Calculated properties

1. CoIn₅Y in P4/mmm: DFT (r2SCAN) volume 22.0 Å³ per atom
2. WRu2In in Fm-3m, on the lattice of WRu2Al: DFT (PBEsol) mean distance to the nearest neighbour 2.628 Å, mean distance from the In site to its 8 nearest neighbours 2.628 Å
3. L12 GeNi₃, at 8 GPa: DFT (PBE) (remark: without LO-TO splitting) top optical phonon 311 cm⁻¹
4. Ta2OsPdSn2 in P-4m2: r2SCAN+rVV10 density 12.54 g/cm³, energy above competing phases 105 meV/atom, cohesive energy 6.37 eV/atom
5. BaN₄SrTiZr in P4mm: DFT (r2SCAN) volume 16.4 Å³ per atom
6. B₂FLi₂NaO₄ in Amm2: DFT (r2SCAN) volume 10.1 Å³ per atom
7. LaMgPt2Si in P4/nmm: DFT (PBE) density 9.59 g/cm³, energy above competing phases 35 meV/atom, cohesive energy 5.27 eV/atom, states at Fermi level 0.73 per eV per atom
8. MgTe₂Zn in P3m1: DFT (PBEsol) shear modulus (Hill average) 15.47 GPa, Young's modulus (Hill average) 41.30 GPa, elastic constant C11 63.52 GPa, elastic constant C12 31.76 GPa, elastic constant C13 27.04 GPa
9. cubic RuSe₂: DFT (PBEsol) (remark: without LO-TO splitting) top optical phonon 283 cm⁻¹
10. Dy2SiTe in C2/m: DFT (PBEsol) density 7.68 g/cm³, states at Fermi level 0.20 per eV per atom
11. K₃SeTe₂ in P6̄2m: r2SCAN+rVV10 density 3.19 g/cm³, energy above competing phases 29 meV/atom, cohesive energy 2.77 eV/atom
12. B₂Be₂Mn in Immm: DFT (r2SCAN) largest atomic moment 2.31 μB, magnetisation 0.00 T, size of the spin polarisation at Fermi level 0.0 %, lead of parallel spins over the best other order -59 meV per magnetic atom
13. Br₆Li₃Y in C2/c: r2SCAN+rVV10 density 3.84 g/cm³, energy above competing phases 5 meV/atom, cohesive energy 3.70 eV/atom
14. cubic antiperovskite ClLi₃O: r2SCAN+rVV10 volume 11.3 Å³ per atom
15. Al₂Ga₂GdY in P6̄m2: DFT (r2SCAN) shear modulus 56 GPa, Young's modulus 133 GPa
16. K₂O₃Te in R3: r2SCAN+rVV10 energy of formation -1.58 eV per atom